{"compound": "InGaAsSb", "space_group": "P-4m2", "method": "r²SCAN", "conventional cell volume [Å³]": 229.6, "number of formula units Z": 2}
{"compound": "Lu2AuO2", "space_group": "I4/mmm", "method": "MACE-MPA-0 (machine-learned potential)", "remark": "doubtful: it relaxed to a cell whose proportions differ from the given one's by over 8%", "volume of the conventional unit cell [Å³]": 174.7, "number of atoms in the cell": 10, "volume per atom [Å³]": 17.47}
{"compound": "OsO2", "space_group": "Pbcn", "method": "r²SCAN", "cell volume V (Z = 4) [Å³]": 124.1}
{"compound": "Co2PtNi3Al6", "space_group": "P2/m", "method": "GGA-PBEsol", "unit-cell volume (Z = 1) [Å³]": 144.6, "volume per atom [Å³]": 12.05}
{"compound": "BaSc2Te4", "space_group": "Pnma", "method": "r²SCAN", "unit cell volume [Å³]": 908.3, "number of formula units Z": 4, "volume per atom [Å³]": 32.44}
{"compound": "Ba2OS", "space_group": "R-3m", "method": "HSEsol", "cell volume (hexagonal axes) [Å³]": 306.8, "number of atoms in the cell": 12}
{"compound": "Ga7AlMo8O32", "space_group": "Fmm2", "method": "r2SCAN+U", "unit cell volume [Å³]": 2022, "number of atoms in the cell": 192}
{"compound": "SnSbSe2", "space_group": "P21/m", "method": "SevenNet-l3i5 (machine-learned potential)", "conventional cell volume [Å³]": 231.3, "number of formula units Z": 2, "volume per atom [Å³]": 28.92}
{"compound": "BeCdPb2As4", "space_group": "C2", "method": "PET-OMAD-S (machine-learned potential)", "unit cell volume [Å³]": 415.7, "number of atoms in the cell": 16}
{"compound": "MgMnSe2", "space_group": "P-4m2", "method": "GGA-PBE", "cell volume V [Å³]": 103.1, "number of atoms in the cell": 4}
{"compound": "AcS2", "space_group": "P21/c", "method": "r²SCAN", "cell volume [Å³]": 307.8, "number of formula units Z": 4}
{"compound": "Ta2Mo2Ge3Si5", "space_group": "Amm2", "method": "MACE-MPA-0 (machine-learned potential)", "unit cell volume [Å³]": 349.7, "number of atoms in the cell": 24}
{"compound": "antiperovskite Na3SeH", "method": "rSCAN", "volume of the conventional unit cell [Å³]": 91.09, "number of formula units Z": 1, "volume per atom [Å³]": 18.22}
{"compound": "BaPbHf2O6", "space_group": "Cm", "method": "MACE-MPA-0+D3(BJ) (machine-learned potential)", "cell volume V (Z = 2) [Å³]": 290.3}
{"compound": "Ni4Zn3Ge", "space_group": "I4/mmm", "method": "r²SCAN", "cell volume V (16 atoms) [Å³]": 187.4}
{"compound": "Ru2InSn", "space_group": "P4/mmm", "method": "LAK", "unit cell volume (4 atoms) [Å³]": 68.32, "volume per atom [Å³]": 17.08}
{"compound": "BaPbTe2", "space_group": "R-3m", "method": "r²SCAN", "conventional cell volume (hexagonal axes, Z = 3) [Å³]": 473.3}
{"compound": "MnNi5Cu2", "space_group": "I4/mmm", "method": "MACE-MPA-0 (machine-learned potential)", "unit cell volume [Å³]": 183.4, "number of formula units Z": 2, "volume per atom [Å³]": 11.46}
{"compound": "CrReO4", "space_group": "P2/c", "method": "r2SCAN+U", "cell volume [Å³]": 120.5, "number of formula units Z": 2, "volume per atom [Å³]": 10.04}
{"compound": "UPt2Si2", "space_group": "C2/m", "method": "r²SCAN", "unit-cell volume (10 atoms) [Å³]": 174.4, "volume per atom [Å³]": 17.44}
{"compound": "TiMoAl2", "space_group": "I4/mmm", "method": "r²SCAN", "unit cell volume [Å³]": 123.4, "number of formula units Z": 2}
{"compound": "CuSeS3", "space_group": "P1", "method": "r2SCAN+rVV10", "unit-cell volume [Å³]": 338.6, "number of formula units Z": 3}
{"compound": "2H-NbSe2", "method": "HSE06+D3(BJ)", "conventional cell volume (6 atoms) [Å³]": 123.1, "volume per atom [Å³]": 20.52}
{"compound": "Bi", "space_group": "P4/nmm", "method": "GGA-PBEsol", "unit-cell volume [Å³]": 66.68, "number of atoms in the cell": 2}
{"compound": "PdPTe", "space_group": "Cm", "method": "MACE-MPA-0 (machine-learned potential)", "remark": "doubtful: it relaxed to a cell whose proportions differ from the given one's by over 8%", "unit-cell volume [Å³]": 119.8, "number of atoms in the cell": 6}
{"compound": "CdBF4", "space_group": "C2/m", "method": "r²SCAN", "unit cell volume (Z = 4) [Å³]": 341.8}
{"compound": "cubic perovskite RbMgF3", "method": "SevenNet-0 (machine-learned potential)", "conventional cell volume (Z = 1) [Å³]": 70.42}
{"compound": "orthorhombic MgGeN2", "space_group": "Pna21", "method": "PET-OMat-S (machine-learned potential)", "unit cell volume [Å³]": 193.4, "number of atoms in the cell": 16, "volume per atom [Å³]": 12.09}
{"compound": "L12 Ni3Fe", "space_group": "Pm-3m", "method": "HSE", "cell volume V [Å³]": 45.04, "number of atoms in the cell": 4, "volume per atom [Å³]": 11.26}
{"compound": "sillenite-type Bi12GeO20", "method": "HSE06+D3", "unit cell volume [Å³]": 1011, "number of atoms in the cell": 66}
{"compound": "Pb3ZnTe4", "space_group": "R-3m", "method": "GFN1-xTB (tight binding)", "cell volume V (hexagonal axes, 24 atoms) [Å³]": 689.3, "volume per atom [Å³]": 28.72}
{"compound": "AgGaSO", "space_group": "C2", "method": "DFT-LDA", "remark": "doubtful: a label or description may not fit the structure that was computed", "unit cell volume [Å³]": 262.1, "number of formula units Z": 4}